Within r2SCAN+U, Cu4Tl3KO4 [#8] is found to have a magnetic moment per formula unit of 0.00 μB.
Within HSE12s, Bi2CdEu2 [#36] (remark: doubtful: it relaxed to a cell whose proportions differ from the given one's by over 8%) is found to have a magnetic moment per formula unit of 14.0 μB.
Ag3ReI2Cl6 [C2/m] was studied in r2SCAN+rVV10, where its magnetic moment per formula unit equals 2.00 μB.
red bronze Mo3KO9 was studied in r2SCANh, where its magnetic moment per formula unit equals 0.00 μB.
rubidium hexafluororuthenate(V) [#166] was studied in MS-B86bl (remark: other calculations of this phase find no net moment), where its magnetic moment per formula unit equals 3.00 μB.
RuCa3LiO6 [#167] was studied in DFT-r2SCAN, where its magnetic moment per formula unit equals 0.00 μB.
Sn2Mg6La [#12] was studied in DFT-r2SCAN, where its magnetic moment per formula unit equals 0.00 μB.
sulphur difluoride [#136] was studied in r2SCAN+rVV10, where its magnetic moment per formula unit equals 0.00 μB.